With r²SCAN+rVV10, we obtain for Cs$_3$Bi$_2$P$_3$S$_{12}$ (space group P2$_1$/c, no. 14) a convex hull distance ΔE$_{hull}$ of 0.0 meV/atom, a cohesive energy (E$_{coh}$) of 3.53 eV per atom, a ρ$_{calc}$ of 3.81 g/cm3 and a formation energy E$_f$ calculated with spin–orbit coupling (SOC) of -0.749 eV per atom.
Calculations on InSiSe$_3$ (space group P$\bar{3}$1m, no. 162) with r²SCAN+rVV10 yield a convex hull distance ΔE$_{hull}$ of 0.0 meV/atom, a cohesive energy (E$_{coh}$) of 3.73 eV per atom and a ρ$_{calc}$ of 5.05 g/cm3.
With r2SCAN, we obtain for Na2TiSe3 (space group C2/m) a convex hull distance ΔE$_{hull}$ of 0.0 meV/atom, a cohesive energy (E$_{coh}$) of 3.75 eV per atom and a ρ$_{calc}$ of 4.08 g/cm3.
With r2SCAN, we obtain for EuOF (europium oxide fluoride) (space group P4/nmm, no. 129) a convex hull distance ΔE$_{hull}$ of 0.0 meV/atom, a cohesive energy (E$_{coh}$) of 5.59 eV per atom and a ρ$_{calc}$ of 7.28 g/cm3. In experiments on EuOF (phase not stated), the density is 7.37 g/cm³.